Simulation summary

With r²SCAN+rVV10, we obtain for RbSc8Cl8 in #166 a unit-cell volume (hexagonal axes, 51 atoms) of 1357 Å³.
With r2SCAN meta-GGA, we obtain for Li2W4O13 in #5 a unit cell volume of 487.2 Å³, a number of atoms in the cell of 38 and a volume per atom of 12.82 Å³.
With TM, we obtain for costibite (cobalt antimony sulfide) a unit-cell volume (Z = 2) of 99.40 Å³.
Calculations on Sn2BrI3 in #156 with BLYP+D3 yield a unit cell volume of 249.8 Å³ and a number of formula units Z of 1.
Calculations on W3Te4 in #148 with r²SCAN+rVV10 yield a conventional cell volume (hexagonal axes) of 1079 Å³ and a number of formula units Z of 6.
Calculations on aluminum sulfide in #167 with DFT (PBEsol) yield a cell volume V (hexagonal axes) of 512.2 Å³, a number of formula units Z of 6 and a volume per atom of 17.07 Å³.
Calculations on Y2PdAg in #123 with PET-OMat-S (machine-learned potential) yield a unit cell volume of 91.68 Å³ and a number of formula units Z of 1.
With mBEEF, we obtain for LuGa2 in #191 a cell volume V of 55.82 Å³ and a number of formula units Z of 1.
Calculations on ZnAs2F12 in #2 with r²SCAN+D3(BJ) yield a unit cell volume of 179.6 Å³, a number of formula units Z of 1 and a volume per atom of 11.98 Å³.
Calculations on wurtzite ZnS in P63mc with Stillinger-Weber (force field) yield a unit-cell volume of 78.99 Å³ and a number of formula units Z of 2.
With r²SCAN+U+rVV10, we obtain for KCa2MnCl8 in P2/m a cell volume V of 323.3 Å³, a number of formula units Z of 1 and a volume per atom of 26.94 Å³.
With r2SCAN meta-GGA, we obtain for MgPd4Sn2 in #166 a conventional cell volume (hexagonal axes, 21 atoms) of 376.9 Å³.
Calculations on yttrium disilicide in #139 with r2SCAN meta-GGA yield a unit cell volume (6 atoms) of 132.2 Å³.
With r²SCAN+rVV10, we obtain for LiYCu4Te4 in #10 a unit-cell volume (10 atoms) of 219.8 Å³.
With r2SCAN meta-GGA, we obtain for Hf3NbPt4Ge4 in #6 a unit-cell volume of 198.5 Å³ and a number of atoms in the cell of 12.
With DFT (PBEsol), we obtain for CSi5 in #155 a unit cell volume (hexagonal axes) of 577.3 Å³, a number of atoms in the cell of 36 and a volume per atom of 16.04 Å³.
Calculations on stannite-type Cu2HgSnSe4 with DFT (PBEsol) yield a volume of the unit cell of 388.2 Å³, a number of atoms in the cell of 16 and a volume per atom of 24.26 Å³.
With r2SCAN meta-GGA, we obtain for Y6CN2 in C2/m a unit cell volume (Z = 2) of 389.2 Å³.
With r²SCAN+rVV10, we obtain for FrLiTe in #129 a unit cell volume of 213.7 Å³ and a number of atoms in the cell of 6.
Calculations on Zn8S4Se3Te in #156 with r2SCAN meta-GGA yield a volume of the conventional unit cell of 348.8 Å³, a number of atoms in the cell of 16 and a volume per atom of 21.80 Å³.
With DFT (PBEsol), we obtain for LiZn2GaPb in #119 a unit cell volume of 209.6 Å³ and a number of atoms in the cell of 10.
Calculations on Mg2MoN2F in #187 with PET-MAD-S 1.6 (machine-learned potential) yield a conventional cell volume of 67.11 Å³ and a number of formula units Z of 1.
Calculations on Ag2NiAl4 in R-3m with PET-OMat-S (machine-learned potential) yield a cell volume (hexagonal axes) of 339.9 Å³, a number of formula units Z of 3 and a volume per atom of 16.19 Å³.
Calculations on Sc5Se7 in #2 with r²SCAN+rVV10 yield a volume of the unit cell of 276.4 Å³ and a number of formula units Z of 1.
Calculations on La6As2Se3S in #5 with r2SCAN meta-GGA yield a cell volume (24 atoms) of 681.9 Å³.
With PET-OMat-S (machine-learned potential), we obtain for scandium antimonide in #198 a volume of the conventional unit cell of 189.1 Å³, a number of formula units Z of 4 and a volume per atom of 23.64 Å³.
Calculations on Rb2PtH6 in #225 with r²SCAN+rVV10 yield a unit cell volume of 595.1 Å³ and a number of atoms in the cell of 36.
With r²SCAN+SOC, we obtain for Y2ZnAl6 in #12 a conventional cell volume (18 atoms) of 342.8 Å³.
With DFT (PBEsol), we obtain for AgCd2AlS4 in #121 a volume of the unit cell (Z = 2) of 362.2 Å³.
With DFT (PBE), we obtain for Pr2O2Se in Amm2 a volume of the unit cell (Z = 2) of 217.5 Å³.
Calculations on ZnCu2O3 in #59 with LDA+U yield a unit cell volume of 111.3 Å³, a number of formula units Z of 2 and a volume per atom of 9.275 Å³.
With PET-OMAD-S (machine-learned potential), we obtain for Ti3Nb3Al2C4 in #156 a conventional cell volume of 153.2 Å³ and a number of formula units Z of 1.